Computed values

Rb2CdNiCl6 (R-3m) by r2SCAN+U+rVV10 → hull distance 28 meV per atom, density ρ 3.58 g/cm³
CuTeSe3 (P-1) by r2SCAN+rVV10 → shear modulus G 8.5 GPa, Young's modulus of elasticity 22.6 GPa, Poisson's ratio 0.32, density ρ 5.24 g/cm³, bulk modulus (K) 18.7 GPa, Ranganathan–Ostoja-Starzewski anisotropy index 5.7
C8H4N4O2Pb (C2221) by r2SCAN+rVV10 shifted to the HSE06 gap → static refractive index n(0) 1.88, clamped-ion dielectric permittivity ε(∞) 3.53, n at 589 nm 1.94, static electronic birefringence 0.299, birefringence at a wavelength of 589 nm 0.347, V-number 21
trinickel phosphide (110) contact to tetracalcium trialuminate (100) by r2SCAN+rVV10 with HSE06 band edges (remark: this method failed a lab check: a barrier's change between two metals on one substrate) → Schottky barrier height for electrons 1.93 eV, Schottky barrier height for holes 3.67 eV
GaMn2Ti (Fm-3m), on the lattice of TiRu2Ga by r2SCAN+SOC (remark: doubtful) → density of states within about 0.2 eV of the Fermi energy 0.718 states/eV per atom, largest local magnetic moment (spin contribution) 3.156 μB, maximum on-site orbital magnetic moment (absolute value) 0.013 μB
FeCoNi3 (I4mm), (100) surface, 3.7 Å film by HSE06 → calculated bandgap energy 0.00 eV
ZrFr2O3 (Cmce) by PBEsol → magnetic moment 0.00 Bohr magnetons per atom
ScAuSrSe3 (P21/m) by r2SCAN + SOC (remark: The undoped crystal's own electrons and holes change the coefficient by 10 μV/K or more up to 10¹⁹ per cm³ at 300 K, up to 10²⁰ at 600 K and up to 10²⁰ at 900 K, and the second set's often at heavier doping and lower temperature too. Those values, of which some even have their sign reversed, hang on the gap, and on giving electrons and holes the same relaxation time. r2SCAN usually makes a gap too narrow. HSE06 gives these bands a gap of 0.50 eV) → undoped Seebeck coefficient α at room temperature (scattering rate ∝ DOS) -59 uV/K, undoped Seebeck coefficient α at 600 K (scattering rate ∝ DOS) -38 uV/K, undoped Seebeck coefficient α at 900 K (scattering rate ∝ DOS) -44 uV/K